B2 YMg [Pm-3m], (110) surface, ending in YMg over YMg | r2SCAN meta-GGA | work function 3.65 eV
CoMn5 [Cmmm], (110) surface plane, top layer a half-occupied layer of Mn, then Mn, Mn and Co | r2SCAN meta-GGA | work function 3.65 eV
HfSi2, film with its surfaces parallel to the (0001) planes, approximately 11 Å thick | vdW-DF-cx | work function 3.68 eV
PdY3 [Pnma], (010) surface plane, top layer Y, then YPd | r2SCAN meta-GGA | work function 2.89 eV
AuCu4Tb [F-43m], (100) surface plane, top layer Tb, then 2 Cu | r2SCAN meta-GGA | work function 2.71 eV
T′-La2O4Pd [I4/mmm], (103) surface plane, top layer O, then La | r2SCAN meta-GGA | work function 3.95 eV
B5Ir3Mo2 [Imm2], (011) surface plane, top layer B, then Ir, B and B | r2SCAN meta-GGA | work function 5.38 eV
Au3Pt [I4/mmm], (100) surface plane, thickness t = 6.2 Å | GGA-PBEsol | work function 5.46 eV
FeGaMn [P4/nmm], (102) surface plane | r2SCAN meta-GGA | work function 4.11 eV
Ge2Hf2NaOV2 [P4/nmm], (001) surface plane | r2SCAN meta-GGA | work function 1.63 eV
CuPtZn2 [Fm-3m], (110) surface plane | r2SCAN+rVV10 | work function 4.84 eV
In3N2Y7 [Cmmm], (110) surface plane, top layer In, then Y | r2SCAN meta-GGA | work function 3.34 eV